DFT results

Crystal; Symmetry; Functional; Result
tetragonal Y₂MoRu₅B₂; P4/mbm; DFT-r2SCAN; "occupation n_2p per B atom 2.4; occupied B 2p band centre relative to E_F -3.69 eV"
rhombohedral Mg₂Cr₃TiS₈; R3̄m; DFT-r2SCAN; "occupation n_3d per Cr atom 4.6; centre of gravity of the occupied Cr 3d states with respect to the top of the valence band -3.13 eV; occupation n_3d per Ti atom 2.6; centre of gravity of the occupied Ti 3d states with respect to the top of the valence band -2.85 eV; occupation n_3p per S atom 4.9; centre of gravity of the occupied S 3p states with respect to the top of the valence band -3.88 eV"
triclinic CaZnMn(AsO₄)₂(OH)·H₂O; P1; r²SCAN+U; "occupation n_4s per As atom 0.5; centre of gravity of the occupied As 4s states with respect to the top of the valence band -9.01 eV; occupation n_4p per As atom 1.2; centre of gravity of the occupied As 4p states with respect to the top of the valence band -5.14 eV; occupation n_2p per O atom 5.1; centre of gravity of the occupied O 2p states with respect to the top of the valence band -3.22 eV"
NiC2N2H4S4; P21/c; r²SCAN+rVV10; "occupation n_1s per H atom 0.5; centre of gravity of the occupied H 1s states with respect to the top of the valence band -9.42 eV; occupation n_3p per S atom 4.3; centre of gravity of the occupied S 3p states with respect to the top of the valence band -3.42 eV"
cubic ScCoNiGa; F4̄3m; DFT-r2SCAN; "occupation n_4s per Ga atom 1.2; occupied Ga 4s band centre relative to E_F -7.31 eV; occupation n_4p per Ga atom 2.8; occupied Ga 4p band centre relative to E_F -3.19 eV"
LiInGeO4; Pnma; DFT-r2SCAN; "occupation n_5s per In atom 0.5; centre of gravity of the occupied In 5s states with respect to the top of the valence band -4.72 eV; occupation n_5p per In atom 0.7; centre of gravity of the occupied In 5p states with respect to the top of the valence band -3.05 eV; occupation n_4s per Ge atom 0.6; centre of gravity of the occupied Ge 4s states with respect to the top of the valence band -6.45 eV"
orthorhombic MoPdPt; Pnma; DFT-r2SCAN; "occupation n_4d per Mo atom 5.1; occupied Mo 4d band centre relative to E_F -2.97 eV; occupation n_4d per Pd atom 9.1; occupied Pd 4d band centre relative to E_F -3.71 eV; occupation n_5d per Pt atom 8.8; occupied Pt 5d band centre relative to E_F -4.01 eV"
MnFe3Co8Ga4; R-3m; DFT-r2SCAN; "occupation n_4s per Ga atom 1.2; occupied Ga 4s band centre relative to E_F -7.66 eV; occupation n_4p per Ga atom 2.8; occupied Ga 4p band centre relative to E_F -3.90 eV"
trigonal Ba₃Sc₂NbO₉; P3̄m1; DFT-r2SCAN; "occupation n_2p per O atom 5.1; occupied O 2p band centre relative to E_F -1.71 eV"
Lu3Cu4Ge4; Immm; DFT-r2SCAN; "occupation n_4s per Ge atom 1.3; occupied Ge 4s band centre relative to E_F -9.24 eV; occupation n_4p per Ge atom 3.3; occupied Ge 4p band centre relative to E_F -3.26 eV"
monoclinic Mg₂Pt₂Zn₃; C2/m; DFT-r2SCAN; "occupation n_5d per Pt atom 9.4; occupied Pt 5d band centre relative to E_F -3.50 eV; occupation n_3d per Zn atom 10; occupied Zn 3d band centre relative to E_F -7.67 eV"
monoclinic KAgMnBr₅; C2/c; r²SCAN+U+rVV10; "occupation n_3p per K atom 6.0; occupied K 3p band centre relative to E_F -12.43 eV; occupation n_4d per Ag atom 9.7; occupied Ag 4d band centre relative to E_F -3.27 eV; occupation n_3d per Mn atom 5.2; occupied Mn 3d band centre relative to E_F -3.27 eV"